At the MACE-MPA-0 (machine-learned potential) level, tetragonal Ru$_{4}$Si$_{6}$Y (I$\bar{4}$2m, No. 121) (-4.5% uniaxial strain along [110]) shows an elastic strain energy of 8.719 meV per atom and a tension-positive uniaxial stress of -3.559 GPa.
At the r2SCAN with HSE06 band edges level, a S monovacancy in tetragonal CuFSSr (P4/nmm, No. 129) (in the growth that favours it most) shows a defect formation enthalpy with the Fermi energy at midgap of 2.36 eV.
At the r2SCAN level, a neutral Ba monovacancy in orthorhombic BaCu$_{2}$P$_{4}$ (Fddd, No. 70) (Ba-rich) shows a formation energy before geometry optimization of 3.99 eV and a change in net magnetic moment of 0.0 μ_B.
According to r2SCAN, tetragonal Al$_{4}$Cu$_{3}$GeLa$_{2}$ (P$\bar{4}$m2, No. 115) has a density of states within about 0.2 eV of the Fermi energy of 0.380 states/eV per atom.
At the HSE06 level, Ba2SrRhO6 (Fm-3m) shows a calculated lowest direct bandgap of 1.22 eV.
At the optB88-vdW level, orthorhombic Au$_{2}$CaSe$_{4}$Si (I222, No. 23) shows an electron effective mass of 0.27 m_0.
At the HSE06 level, orthorhombic BeCdS$_{2}$ (Pna2$_{1}$, No. 33) shows a calculated lowest direct bandgap of 3.64 eV and a calculated band gap including spin-orbit coupling of 3.62 eV.
At the r2SCAN with spin–orbit coupling level, free holes in monoclinic KVO$_{2}$(SeO$_{4}$)·3H$_{2}$O (P2$_{1}$, No. 4) (remark: The holes are so heavy that they may hop rather than move in bands, which the calculation assumes) shows a largest ratio of power factor to scattering time at 300 K of 1.7 ×10¹⁰ W/(m K² s), a largest ratio of power factor to scattering time at 600 K of 1.1 ×10¹⁰ W/(m K² s) and a largest ratio of power factor to scattering time at 900 K of 1.3 ×10¹⁰ W/(m K² s).
According to HSE06, Sn3S4Te2 (P-3m1) (remark: doubtful: it includes the strain energy of another functional's geometry) has a heat of formation of -0.22 eV/atom.
At the r2SCAN level, tetragonal ordered ZnSe$_{0.25}$S$_{0.75}$ (I$\bar{4}$2m, No. 121) shows a bulk elastic modulus of 75 GPa.
At the r2SCAN level, tetragonal Mg$_{4}$Sc$_{5}$ (I4/mmm, No. 139) shows a d ln M/d ln V of 1.14 and a bulk modulus B of 47.8 GPa.
At the r2SCAN level, tetragonal BeHgS$_{2}$ (I$\bar{4}$2d, No. 122) shows a one-dimensional rms displacement of Hg atoms at 0 K of 0.042 Å, a one-dimensional rms displacement of Be atoms at 0 K of 0.069 Å and a one-dimensional rms displacement of S atoms at 0 K of 0.049 Å.
According to r2SCAN+U+rVV10, rhombohedral CoFHO (R3m, No. 160) has an energy above the convex hull of 12 meV per atom and a ρ of 3.88 g/cm3.
According to r2SCAN+rVV10 with HSE06 band edges, C incorporated on the O sublattice in monoclinic FO$_{3}$PSn (P2$_{1}$/c, No. 14) (site 4e at 0.31 0.19 0.54) has a N$_{unpaired}$ (q = +2) of 0.00, a N$_{unpaired}$ (q = +1) of 1, a N$_{unpaired}$ (q = 0) of 0.00, a N$_{unpaired}$ (q = -1) of 1 and a N$_{unpaired}$ (q = -2) of 0.00.
According to r2SCAN+U and HSE06, Ba2NbWO6 (Fm-3m) has an electronic part of the relative permittivity (ε$_{el}$) of 8.98, an ionic part of the relative permittivity of 15.2, a refractive index of 3.00, a birefringence of 0.000, a reflectance in the transparent region below the gap of 0.250 and an electronic polarizability α$_{e}$ of 24.1 Å³ per formula unit.
At the r2SCAN level, Y3NiZn2Al3 (P-62m) shows a phonon contribution to the basal-plane electrical resistivity at 300 K of 61.24 μΩ-cm, a c-axis ρ$_{e}$-ph at 300 K of 35.89 μΩ-cm, a λ$_{e}$-ph of 0.472 and a mean free path of electrons at 300 K of 4.477 nm.
At the r2SCAN level, a (11-2)-oriented surface of Ho₂MgGeO₆ (P2₁/c) (against: GaAs) (remark: 4f levels left out) shows a surface ionization potential (semilocal DFT) of 7.40 eV and a surface electron affinity χ from a semilocal functional of 1.70 eV.
According to r2SCAN, an Al–Al defect pair ($\mathrm{Al_{Si}}$–$\mathrm{Al_{Si}}$) in hafnon (HfO$_{4}$Si) has a (0/2-) defect level above the top of the valence band of 0.28 eV.
At the r2SCAN+rVV10 level, CsRbGeSeS2 (C2/m) shows an electric field gradient (EFG) V$_{zz}$ at cesium nuclei of 5.71 ×10²¹ V/m², an asymmetry parameter of the electric field gradient at Cs of 0.63, a magnitude of C$_{Q}$(Cs) of 0.474 MHz, a Cs NQR frequency ν$_{NQR}$ (highest line) of 0.097 MHz, an electric field gradient (EFG) V$_{zz}$ at rubidium nuclei of 2.77 ×10²¹ V/m² and an asymmetry parameter of the electric field gradient at Rb of 0.67.
According to the study of doping limits (r2SCAN+rVV10, against HSE06's band edges), tetragonal AlCu$_{2}$InSe$_{4}$ (I$\bar{4}$, No. 82) has a depth of the n-type pinning level below the bottom of the conduction band of 0.47 eV, a p-type doping limit relative to the valence band maximum of -0.16 eV and a min(n-type doping limit below CBM, p-type doping limit above VBM) of -0.16 eV.
According to r2SCAN+U, orthorhombic MnO$_{3}$V (Cmcm, No. 63) has a calculated electronic band gap of 2.18 eV.
According to HSE06+D3, tetragonal ordered In$_{0.5}$Al$_{0.5}$Sb (I$\bar{4}$2d, No. 122) has a heat of formation of -0.15 eV/atom.
At the r2SCAN level, Sr2Pd3CuAs4 (P-4m2) shows an ε$_{2}$^inter(0.5 eV) of 67, an ε$_{2}$^inter(0.75 eV) of 45, an ε$_{2}$^inter(1 eV) of 36, an ε$_{2}$^inter(1.25 eV) of 25, an ε$_{2}$^inter(1.5 eV) of 14 and an ε$_{2}$^inter(2 eV) of 6.9.
According to r2SCAN, Y4Ge2N (I4/mmm) has an average Bader charge of Y of 1.66 e, an average Bader charge of Ge of -2.31 e and an average Bader charge of N of -2.01 e.
At the r2SCAN level, monoclinic F$_{8}$K$_{2}$Rh (C2/m, No. 12) shows a shortest Rh–F bond length of 1.83 Å, a nearest-neighbour spacing d(F–F) of 1.98 Å and a shortest K–F bond length of 2.60 Å.
According to AM05, Ta3NbN4O4 (Cm) (remark: doubtful: it includes the strain energy of another functional's geometry) has an excess enthalpy over a mechanical mixture of C2/m TaNO and C2/m NbNO of 6.106 meV per atom.
According to r2SCAN+rVV10, NiAl(110) on HfO2(101) (tetragonal zirconia structure) has an equilibrium interface separation d$_{eq}$ of 1.68 Å.
At the r2SCAN level, the (001) surface of Sr5W3O14 (Cc) (ending in Sr over Sr and O) shows an outward relaxation of surface Sr atoms relative to the slab center of -0.53 Å.
According to r2SCAN, orthorhombic Cr$_{2}$N (Pnnm, No. 58) has a ρ of 6.23 g/cm3, a signed distance to the hull of all other phases (positive above) of 144 meV per atom, a crystal binding energy relative to isolated atoms of 4.35 eV/atom and a density of states at the Fermi energy of 0.16 per eV per atom. As measured, Cr2N (P-31m) has a density of 6.51 g/cm³ (X-ray density). As measured, Cr2N (hexagonal, P-31m) has a cohesive energy of 4.78 eV per atom (atomization enthalpy at 298 K, thermochemical cycle).
According to r2SCAN, orthorhombic AlCuTi (Cmcm, No. 63) has a magnitude of C$_{Q}$(Cu) of 1.64 MHz, a Cu NQR frequency ν$_{NQR}$ (highest line) of 0.865 MHz, an electric field gradient (EFG) V$_{zz}$ at aluminum nuclei of -1.89 ×10²¹ V/m², an asymmetry parameter of the electric field gradient at Al of 0.51, a magnitude of C$_{Q}$(Al) of 6.70 MHz and an Al NQR frequency ν$_{NQR}$ (highest line) of 1.92 MHz.
At the r2SCAN level, monoclinic Au$_{5}$IrZn$_{6}$ (C2/m, No. 12) shows an ε$_{2}$^inter(3 eV) of 11 and an ε$_{2}$^inter(5 eV) of 5.9.
According to r2SCAN, monoclinic HfRhZn$_{3}$ (P2$_{1}$/m, No. 11) has a plasma energy of 3.27 eV, a r.m.s. Fermi speed of 5.29 ×10⁵ m/s, a ρ$_{0}$ × λ of 27.4 ×10⁻¹⁶ Ω m², a plasma frequency along the direction where it is lowest of 2.75 eV, a maximum plasma frequency of 3.73 eV and a product of resistivity and electron mean free path along the most favourable axis of 23.6 ×10⁻¹⁶ Ω m².